Calculated properties

## AlMgO$_4$Sc [P2$_1$/m]
r2SCAN, harmonic, at constant volume results
C$_v$ (r2SCAN, harmonic, T = 298 K): 122.5 J/(mol K)

## ordered Sc$_{1.5}$Al$_{0.5}$N [P6$_3$/mmc]
r2SCAN, harmonic, at constant volume results
C$_v$ (r2SCAN, harmonic, T = 298 K): 60.3 J/(mol K)

## AgInTi$_4$ [Cmmm]
r2SCAN, harmonic, at constant volume results
C$_v$ (r2SCAN, harmonic, T = 298 K): 139.2 J/(mol K)

## Bi$_2$MgSr$_2$ [Cmc2$_1$]
r2SCAN+rVV10, harmonic, at constant volume results
C$_v$ (r2SCAN, harmonic, T = 298 K): 121.0 J/(mol K)